When KLiIn2Br8 (I-4m2) is calculated with r²SCAN+rVV10, the band centre from the valence band top (filled shells, Br 4p) is -0.95 eV.
We ran DFT-r2SCAN on the neutral boron vacancy in ScB4 (P4/mbm) (site 4e at 0 0 0.2, B-rich) and found that its formation energy is 1.26 eV.
When TiLaKS4 (P21/m) is calculated with r²SCAN+rVV10, the energy above hull is 21 meV/atom, the cohesive energy is 5.10 eV/atom and the density is 3.15 g/cm³.
We ran DFT-r2SCAN on Fe7Rh (Im-3m) and found that its magnetisation is 2.40 T and its spin polarisation at Fermi level is -69 %.
When InGeSb (P3) is calculated with r²SCAN+rVV10, the formation energy is -0.07 eV per atom.
When conduction electrons in CaTa2O11P2 (C2/c) is calculated with HSE06 + SOC, the highest power factor over relaxation time (300 K) is 12 ×10¹⁰ W/(m K² s), the highest power factor over relaxation time (600 K) is 20 ×10¹⁰ W/(m K² s) and the highest power factor over relaxation time (900 K) is 25 ×10¹⁰ W/(m K² s).
When La4AgIn12 (Im-3m) is calculated with DFT-r2SCAN, the field gradient Vzz (La) is 5.78 ×10²¹ V/m², the field gradient's asymmetry (La) is 0.00, the quadrupole coupling size (La) is 28.8 MHz, the highest NQR line (La) is 6.17 MHz and the field gradient Vzz (Ag) is 0.00 ×10²¹ V/m².
We ran r²SCAN+rVV10 on Bi5Ca3 (I-4m2) and found that its states at the Fermi level per eV per atom of its element (Ca 3d) is 0.28, its states at the Fermi level per eV per atom of its element (Bi 6s) is 0.028 and its states at the Fermi level per eV per atom of its element (Bi 6p) is 0.44.
When ZnAgAsS3 (Cc) is calculated with DFT-r2SCAN (remark: signs depend on the cell's orientation), the ions' part of the Pockels coefficient (r33) is 4.19 pm/V, the ions' part of the Pockels coefficient (r42) is 2.39 pm/V, the ions' part of the Pockels coefficient (r31) is -1.80 pm/V, the ions' part of the Pockels coefficient (r11) is -0.45 pm/V, the ions' part of the Pockels coefficient (r62) is -0.08 pm/V and the ions' part of the Pockels coefficient (r21) is -0.04 pm/V.
When Sn2TlSbO8 (Cmmm) is calculated with DFT-HSE06, the theoretical band gap is 1.73 eV.
We ran DFT-r2SCAN on AuPt5Sc2 (Pbam) and found that its permittivity at 633 nm (ε1) is 29 and its permittivity at 633 nm (ε2) is 41.
We ran r²SCAN+rVV10 with HSE06 band edges on the TiAl(101)/KBr(001) (rock salt structure) interface and found that its electron barrier is 1.46 eV.
We ran DFT-r2SCAN on FeCu2GeS4 (I-42m) (at 600 K) and found that its frequency below which heat is carried (50%) is 41 cm-1 and its frequency below which heat is carried (90%) is 77 cm-1.
When LuSF (R-3m) is calculated with DFT-r2SCAN, the bulk over shear modulus is 2.07, the longitudinal sound speed is 4.66 km/s, the transverse sound speed is 2.53 km/s, the mean sound speed is 2.82 km/s, the Debye temperature is 318 K and the minimum lattice thermal conductivity is 0.78 W/(m K).
When Ir4LaSe8 (R-3m) is calculated with DFT-r2SCAN, the states at the Fermi level is 0.53 per eV per atom.
We ran DFT-r2SCAN on Sn6V6Nb (P6/mmm) and found that its elastic constant (C11) is 238 GPa, its elastic constant (C12) is 67.8 GPa, its elastic constant (C13) is 41.9 GPa, its elastic constant (C33) is 234 GPa and its elastic constant (C44) is 78.0 GPa.